## chalcopyrite ZnGeAs2 (I-42d)
r²SCAN results
slope of E$_g$(T) at T = 300 K: -0.33 meV/K
zero-point renormalization of the band gap: -53 meV
vibrational correction to the energy gap at 300 K including zero-point motion: -121 meV
E$_g$(300 K) − E$_g$(0 K): -68 meV
⟨ε$_∞$⟩: 13.60

## Ni$_2$CoAl (F$\bar{4}$3m)
r²SCAN results
plasma energy ħω_p: 6.54 eV
v$_F$,rms: 4.59 ×10⁵ m/s
electrical resistivity times electron MFP: 6.96 ×10⁻¹⁶ Ω m²
current spin polarization: 65 %

## Sr$_2$Cu$_2$AlGaN$_2$ (P2$_1$/m), 2 + 2 superlattice
HSE06 results
theoretical band gap: 0.00 eV

## GdYN$_2$ (R$\bar{3}$m)
r²SCAN results
E$_f$: -1.87 eV per atom

## Sc$_2$Ni$_3$Ga (P6$_3$/mmc)
r²SCAN results
plasma energy ħω_p: 3.34 eV
v$_F$,rms: 3.14 ×10⁵ m/s
electrical resistivity times electron MFP: 14.6 ×10⁻¹⁶ Ω m²
minimum plasma frequency: 2.84 eV
maximum plasma energy ħω_p: 4.15 eV
ρλ product along the best axis: 9.56 ×10⁻¹⁶ Ω m²

## Ba$_3$PdO (C2/c)
r2SCAN+rVV10 results
mean Bader effective charge Q$_B$ of Ba: 1.10 e
mean Bader effective charge Q$_B$ of Pd: -1.82 e
mean Bader effective charge Q$_B$ of O: -1.49 e

## ScInO$_3$ (Pmn2$_1$)
MACE-MPA-0 (machine-learned potential) results
volume per atom: 11.6 A^3/atom

## Cs$_5$As$_2$Br$_2$ (Cmce)
r2SCAN+rVV10 shifted to the HSE06 gap results
refractive index at 589 nm for light polarized along a: 2.19
refractive index n along [010] at λ = 589 nm: 2.19
c-axis refractive index at 589 nm: 2.20

## ErCrCoSi$_2$ (P4/nmm)
r²SCAN results
D$_{calc}$: 7.26 g cm⁻³
energy relative to competing phases: 10 meV per atom
density of states at the Fermi level: 0.31 per eV per atom

## amorphous As28In19Te53
r2SCAN+rVV10 results
remark: a learned potential made the glass
material density: 5.485 g cm⁻³
Young modulus: 21.883 GPa
average coordination number: 2.960
average bond distance: 2.756 Å
formation energy relative to the pure elements: -0.081 eV per atom

## BaAgCl$_4$ (Cmc2$_1$)
r2SCAN+rVV10 results
E$_f$: -1.76 eV per atom

## RbPbI$_3$ (R$\bar{3}$c)
r²SCAN results
theoretical band gap: 2.19 eV